Simulation summary

| formula | symmetry | functional | net magnetization [Bohr magnetons per atom] |
|---|---|---|---|
| Ti2AsS | P-6m2, #187 | r2SCAN | 0.2 |